| crystal | space group | method | result |
|---|---|---|---|
| Au4Ga3Sb3 | P3m1 | DFT-r2SCAN | distance to the convex hull 84 meV per atom; cohesion energy 3.06 eV per atom; D(EF) 0.34 per eV per atom; Sommerfeld parameter γ from the bare DOS at EF 8.1 mJ/(mol K²); calculated density 10.23 g/cm3; formation energy E_f calculated with spin–orbit coupling (SOC) -0.086 eV per atom |
| La2AgGa2 | C2/m | DFT-r2SCAN | distance to the convex hull 30 meV per atom; cohesion energy 3.87 eV per atom; D(EF) 0.69 per eV per atom; Sommerfeld parameter γ from the bare DOS at EF 8.10 mJ/(mol K²); calculated density 6.82 g/cm3 |